DFT results

- AgAsSe (space group P2_1, no. 4): r2SCAN fraction of incident sunlight absorbed by an opaque specimen 64 %, daylight transmittance of a 10 nm film 38 %, hyperbolic bandwidth 0.00 eV, average interband ε₂ between 800 and 2500 nm 3.2
- NaRe2O2F6 (space group C2/m, no. 12): r2SCAN fraction of incident sunlight absorbed by an opaque specimen 57 %, hyperbolic bandwidth 3.13 eV, average interband ε₂ between 800 and 2500 nm 0.50
- As8Se9 (space group R-3m, no. 166): r2SCAN+rVV10 fraction of incident sunlight absorbed by an opaque specimen 41 %, daylight transmittance of a 10 nm film 8 %, hyperbolic bandwidth 0.00 eV, average interband ε₂ between 800 and 2500 nm 16
- EuIn2As2 (space group P6_3/mmc, no. 194): r2SCAN+rVV10 fraction of incident sunlight absorbed by an opaque specimen 63 %, daylight transmittance of a 10 nm film 42 %, hyperbolic bandwidth 0.00 eV, average interband ε₂ between 800 and 2500 nm 6.9
- Sr3WN3 (space group P6_3/m, no. 176): r2SCAN fraction of incident sunlight absorbed by an opaque specimen 78 %, daylight transmittance of a 10 nm film 65 %, hyperbolic bandwidth 0.09 eV, average interband ε₂ between 800 and 2500 nm 4.0